DFT results

## SrY2Ge2 (#127)
r²SCAN results
convex hull distance ΔE_hull: 223 meV per atom
cohesion energy: 4.24 eV per atom
D(EF): 0.34 per eV per atom
bare electronic specific heat coefficient γ: 4.00 mJ/(mol K²)
ρ_calc: 5.18 g/cm3

## CoAsTe (#14)
r²SCAN results
convex hull distance ΔE_hull: 0.0 meV per atom
cohesion energy: 3.51 eV per atom
D(EF): 0.12 per eV per atom
bare electronic specific heat coefficient γ: 0.87 mJ/(mol K²)
ρ_calc: 7.85 g/cm3
ΔEf with SOC: -0.218 eV per atom

## FeNi3Zn (#12)
r²SCAN results
convex hull distance ΔE_hull: 65 meV per atom
cohesion energy: 4.13 eV per atom
D(EF): 0.59 per eV per atom
bare electronic specific heat coefficient γ: 7.00 mJ/(mol K²)
ρ_calc: 8.79 g/cm3

## Ni2Pt (#42)
r²SCAN results
convex hull distance ΔE_hull: 33 meV per atom
cohesion energy: 5.07 eV per atom
D(EF): 1.08 per eV per atom
bare electronic specific heat coefficient γ: 7.65 mJ/(mol K²)
ρ_calc: 13.99 g/cm3
ΔEf with SOC: -0.068 eV per atom

## SrScBi2 (R-3m)
r2SCAN+rVV10 results
convex hull distance ΔE_hull: 85 meV per atom
cohesion energy: 3.67 eV per atom
D(EF): 0.53 per eV per atom
bare electronic specific heat coefficient γ: 5.04 mJ/(mol K²)
ρ_calc: 7.07 g/cm3
ΔEf with SOC: -0.886 eV per atom

## BaAg2Ga3 (#63)
r²SCAN results
convex hull distance ΔE_hull: 64 meV per atom
cohesion energy: 3.01 eV per atom
D(EF): 0.26 per eV per atom
bare electronic specific heat coefficient γ: 3.60 mJ/(mol K²)
ρ_calc: 7.11 g/cm3

## YNi4Cd (F-43m)
r²SCAN results
convex hull distance ΔE_hull: 0.0 meV per atom
cohesion energy: 4.28 eV per atom
D(EF): 0.49 per eV per atom
bare electronic specific heat coefficient γ: 7.02 mJ/(mol K²)
ρ_calc: 8.56 g/cm3

## RhPtCuZn (#216)
r²SCAN results
convex hull distance ΔE_hull: 64 meV per atom
cohesion energy: 4.41 eV per atom
D(EF): 0.74 per eV per atom
bare electronic specific heat coefficient γ: 7.00 mJ/(mol K²)
ρ_calc: 13.27 g/cm3
ΔEf with SOC: -0.279 eV per atom

## Sr2Pt2Au (#71)
r²SCAN results
convex hull distance ΔE_hull: 18 meV per atom
cohesion energy: 4.56 eV per atom
D(EF): 0.32 per eV per atom
bare electronic specific heat coefficient γ: 3.75 mJ/(mol K²)
ρ_calc: 10.64 g/cm3
ΔEf with SOC: -0.849 eV per atom

## Ca2RhIrO6 (#12)
r²SCAN results
convex hull distance ΔE_hull: 5 meV per atom
cohesion energy: 5.30 eV per atom
D(EF): 0.23 per eV per atom
bare electronic specific heat coefficient γ: 5.5 mJ/(mol K²)
ρ_calc: 6.98 g/cm3
ΔEf with SOC: -1.929 eV per atom

## Mg2Zn2Ga3 (#12)
r²SCAN results
convex hull distance ΔE_hull: 104 meV per atom
cohesion energy: 2.16 eV per atom
D(EF): 0.32 per eV per atom
bare electronic specific heat coefficient γ: 5.25 mJ/(mol K²)
ρ_calc: 5.17 g/cm3

## Sc6Mg5Tl (#65)
r²SCAN results
convex hull distance ΔE_hull: 4 meV per atom
cohesion energy: 3.02 eV per atom
D(EF): 0.79 per eV per atom
bare electronic specific heat coefficient γ: 22.4 mJ/(mol K²)
ρ_calc: 3.58 g/cm3
ΔEf with SOC: -0.126 eV per atom

## Sc3Zr3MnSb2 (#189)
r²SCAN results
convex hull distance ΔE_hull: 43 meV per atom
cohesion energy: 4.73 eV per atom
D(EF): 0.90 per eV per atom
bare electronic specific heat coefficient γ: 19.08 mJ/(mol K²)
ρ_calc: 5.79 g/cm3
ΔEf with SOC: -0.566 eV per atom

## MgZn4Ga2 (#2)
r²SCAN results
convex hull distance ΔE_hull: 73 meV per atom
cohesion energy: 1.90 eV per atom
D(EF): 0.24 per eV per atom
bare electronic specific heat coefficient γ: 3.99 mJ/(mol K²)
ρ_calc: 6.14 g/cm3

## MgPd3Al3 (#166)
r²SCAN results
convex hull distance ΔE_hull: 110 meV per atom
cohesion energy: 4.25 eV per atom
D(EF): 0.41 per eV per atom
bare electronic specific heat coefficient γ: 6.79 mJ/(mol K²)
ρ_calc: 6.27 g/cm3

## LaPd4In2 (#139)
r²SCAN results
convex hull distance ΔE_hull: 0.0 meV per atom
cohesion energy: 4.34 eV per atom
D(EF): 0.44 per eV per atom
bare electronic specific heat coefficient γ: 7.21 mJ/(mol K²)
ρ_calc: 9.78 g/cm3